First-principles data

compound & space group & system & functional & result \\
\hline
C$_{16}$H$_{12}$N$_2$O & P1, triclinic & - & r²SCAN+rVV10 & C24 -2.6 GPa; C25 -2.6 GPa; C26 -0.6 GPa; C34 0.5 GPa; C35 0.2 GPa; C36 0.6 GPa \\
Ir2TiAl & I4/mmm & - & r²SCAN & reflectivity at 450 nm 55 %; reflectivity at 550 nm 49 %; reflectivity at 633 nm 46 %; reflectivity at 650 nm 46 % \\
MoSSe & Cm & +2.25% biaxial strain in the (100) plane & HSE06+D3(BJ) & min. optical phonon freq. at Γ (imag. as negative) 123.6 cm^-1 \\
C8H6N3NaO2 & C2/c & - & r²SCAN+rVV10 & effective mass of electrons in the layer plane 4.1 mₑ; electron effective mass m$_n$* (density of states) 3.6 mₑ; electron effective density of states (Nc) at 300 K 1.7e+20 per cm³; energy difference between the first and second conduction bands 0.00 eV; effective hole mass 11 mₑ; intralayer hole effective mass 7.4 mₑ \\